{"formula": "Ba4Bi2O", "sg": "I4mm", "case": "(110) surface", "xc": "band alignment in G0W0 (on r²SCAN's bands)", "remark": "a learned potential puts a cut that couldn't be used 0.07 J/m² lower", "surface ionisation energy by G0W0 [eV]": 2.94, "surface electron affinity by G0W0 [eV]": 1.54}
{"formula": "MgZn₃Se₄ (110) surface", "sg": "I-42m", "xc": "band alignment in G0W0 (on r²SCAN's bands)", "surface ionisation energy by G0W0 [eV]": 7.14, "surface electron affinity by G0W0 [eV]": 3.95}